Simulation summary

Zr2O(AsO4)2 (space group C2/m), at 600 K by DFT-r2SCAN -> frequency ω at which the normalized cumulative κ_L of 100 nm grains reaches 50% 83 cm-1, frequency ω at which the normalized cumulative κ_L of 100 nm grains reaches 90% 369 cm-1
CaAgSeF (space group P4/nmm, #129) by r2SCAN with spin–orbit coupling -> undoped electrical conductivity over relaxation time along the a axis at 900 K 0.00088 ×10¹⁸ per Ω m s, intrinsic electrical conductivity in the c direction divided by the relaxation time at 900 K 0.00043 ×10¹⁸ per Ω m s
Sr3Cu4Zn4 (space group C2/m, #12) by DFT-r2SCAN -> imaginary part of the interband dielectric function at 0.5 eV 86, imaginary part of the interband dielectric function at 0.75 eV 41, imaginary part of the interband dielectric function at 1 eV 30, imaginary part of the interband dielectric function at 1.25 eV 27, imaginary part of the interband dielectric function at 1.5 eV 20, imaginary part of the interband dielectric function at 2 eV 9.5
Hf5PdSn3 (space group P6_3/mcm, #193) by DFT-r2SCAN -> average QTAIM charge of Hf 1.19 e, average QTAIM charge of Pd -1.33 e, average QTAIM charge of Sn -1.54 e
Ir3Cu5 (space group P63/mmc) by DFT-r2SCAN -> theoretical density 14.51 g/cm3, signed distance to the hull of all other phases (positive above) 105 meV/atom, atomisation energy per atom 5.00 eV per atom, Fermi-level density of states 0.72 per eV per atom
La3Cu4Zn4 (space group Immm) by DFT-r2SCAN -> average QTAIM charge of La 1.44 e, average QTAIM charge of Cu -0.73 e, average QTAIM charge of Zn -0.35 e
NiPdCuSn (space group I-4m2, #119) by DFT-r2SCAN -> optical absorption per unit volume of a small spherical particle in water between 400 and 700 nm 20 μm²/μm³, optical absorption per unit volume of a small spherical particle in water between 700 and 1350 nm 6.4 μm²/μm³
In6MoO12 (space group R-3, #148) by DFT-r2SCAN -> wavenumber shift per unit pressure of the highest-lying mode 4.5 cm-1/GPa, γ_i of the highest-frequency mode 0.98, lowest mode Grüneisen constant from 50 cm-1 upwards 0.38, bulk modulus 172 GPa
GaRhMoO6 (space group P42nm) by DFT-r2SCAN -> Ga 4s orbital occupancy per atom 0.5, DOS-weighted average of E − E_VBM over occupied Ga 4s states -7.20 eV, Ga 4p orbital occupancy per atom 0.7, DOS-weighted average of E − E_VBM over occupied Ga 4p states -5.56 eV, Rh 4d orbital occupancy per atom 7.2, DOS-weighted average of E − E_VBM over occupied Rh 4d states -2.52 eV
(100)-oriented NbV7F16 surface (space group Immm, #71) by r2SCAN+U -> surface energy per unit area 0.8 J/m²
P63/mmc Ta2GaC(0001) on P-4m2 InGaP2(112) [zincblende (110)] by r2SCAN+rVV10 -> d_min (film–substrate) 2.42 angstrom, interface dipole Δ 0.684 eV
Mg3Nb2O8 (space group C2/m, #12) by DFT-r2SCAN (remark: doubtful) -> reciprocal of the direction-averaged inverse hole effective mass 3.096 m₀
Tb2SeS2 (space group Pnma, #62) by DFT-r2SCAN -> atomic volume 23 Å³ per atom
PtRhTe6 (space group R-3, #148) by r2SCAN+rVV10 -> average QTAIM charge of Pt -0.49 e, average QTAIM charge of Rh -0.24 e, average QTAIM charge of Te 0.12 e
Mn3Ru4Ga (space group Pmmm) by DFT-r2SCAN -> imaginary part of the interband dielectric function at 0.5 eV 74, imaginary part of the interband dielectric function at 0.75 eV 81, imaginary part of the interband dielectric function at 1 eV 53, imaginary part of the interband dielectric function at 1.25 eV 39, imaginary part of the interband dielectric function at 1.5 eV 31, imaginary part of the interband dielectric function at 2 eV 26
ScNi3Al2 (space group P6/mmm, #191) by DFT-r2SCAN -> ε_1 at 633 nm -5.3, Im(ε) at 633 nm 13